Simulation summary

orthorhombic CuNaS in Cmcm / r²SCAN+rVV10 / density 3.47 g/cm³ / energy above competing phases 76 meV/atom / cohesive energy 3.51 eV/atom
YPt2In in P63/mmc / DFT (PBE) / net moment 0.0 μB/atom
hexagonal WMn₂O₆ in P6₃22 / r²SCAN+rVV10 / density 6.53 g/cm³ / energy above competing phases 96 meV/atom / cohesive energy 5.76 eV/atom
monoclinic Ru₄K₃P₅ in C2/m / r²SCAN+rVV10 / energy above competing phases 33 meV/atom / states at Fermi level 0.27 per eV per atom